Computed values

r²SCAN run on orthorhombic Ni3Sb finished: magnetic moment = 0.00 μB/formula unit
r²SCAN run on ZrZn3 in P63/mmc finished: magnetic moment = 0.00 μB/formula unit
GGA-PBE run on cubic KBH4 in F-43m finished: magnetic moment = 0.00 μB/formula unit
r²SCAN run on SrPtAl4Si2 in P4/mmm finished: magnetic moment = 0.00 μB/formula unit
r²SCAN run on Hf2ONCl2 in R3m finished: magnetic moment = 0.00 μB/formula unit
r²SCAN run on ScZr2Cu in P4mm finished: magnetic moment = 0.69 μB/formula unit
GGA-PBEsol run on CoPd2NiAl4 in I4mm (remark: another spin order may be lower) finished: magnetic moment = 0.51 μB/formula unit
GGA-PBE run on Ca2TiRuO6 in P4/mmm finished: magnetic moment = 0.44 μB/formula unit
r2SCAN+D4 run on Bi2OTeS in P4/nmm finished: magnetic moment = 0.00 μB/formula unit
r²SCAN run on BaNi3P7 in Imm2 finished: magnetic moment = 0.00 μB/formula unit
r2SCAN+D4 run on GeAs2Te2Se2 in R-3m finished: magnetic moment = 0.00 μB/formula unit
r2SCAN+U run on NaEuCu2F8 in I422 finished: magnetic moment = 8.00 μB/formula unit
r²SCAN run on KBa7Ni9Ru3Zn4GeAs15 in Pmm2 finished: magnetic moment = 0.54 μB/formula unit
r2SCAN+rVV10 run on Ge5Sb2Te8 in P-3m1 finished: magnetic moment = 0.00 μB/formula unit
r2SCAN+U run on TiV3Sb2(PO4)6 in P1 finished: magnetic moment = 7.00 μB/formula unit
r²SCAN run on ThIrSi3 in I4mm finished: magnetic moment = 0.00 μB/formula unit